Simulation summary

When Cu2Sc2O5 (Pna21) is calculated with r2SCAN meta-GGA, the mean onsite force constant of the copper atoms is 213 N/m, the mean onsite force constant of the scandium atoms is 218 N/m and the mean onsite force constant of the oxygen atoms is 189 N/m.
We ran r2SCAN meta-GGA on TiAl2 (I41/amd) and found that its mean onsite force constant of the titanium atoms is 168 N/m and its mean onsite force constant of the aluminum atoms is 132 N/m.
When LiHSO4 (P21/c) is calculated with r2SCAN+rVV10, the mean onsite force constant of the lithium atoms is 71 N/m, the mean onsite force constant of the hydrogen atoms is 212 N/m, the mean onsite force constant of the sulfur atoms is 1304 N/m and the mean onsite force constant of the oxygen atoms is 418 N/m.
We ran r2SCAN+U on beta-Mo₃Fe₂O₁₂ and found that its mean onsite force constant of the iron atoms is 224 N/m, its mean onsite force constant of the molybdenum atoms is 971 N/m and its mean onsite force constant of the oxygen atoms is 262 N/m.
When Bi₂SrO₄ (C2/m) is calculated with r2SCAN+rVV10, the mean onsite force constant of the strontium atoms is 110 N/m, the mean onsite force constant of the bismuth atoms is 283 N/m and the mean onsite force constant of the oxygen atoms is 157 N/m.
We ran r2SCAN meta-GGA on AgCu2SbSe4 (I-42m) and found that its mean onsite force constant of the silver atoms is 47 N/m, its mean onsite force constant of the copper atoms is 60 N/m, its mean onsite force constant of the antimony atoms is 172 N/m and its mean onsite force constant of the selenium atoms is 109 N/m.
When Ru-1212 (RuCu₂GdSr₂O₈) (P4/mbm) is calculated with r2SCAN meta-GGA, the mean onsite force constant of the strontium atoms is 81 N/m, the mean onsite force constant of the gadolinium atoms is 175 N/m, the mean onsite force constant of the copper atoms is 244 N/m, the mean onsite force constant of the ruthenium atoms is 473 N/m and the mean onsite force constant of the oxygen atoms is 159 N/m.
We ran r2SCAN+U on NiP₂O₆ (C2/c) and found that its mean onsite force constant of the nickel atoms is 204 N/m, its mean onsite force constant of the phosphorus atoms is 1015 N/m and its mean onsite force constant of the oxygen atoms is 398 N/m.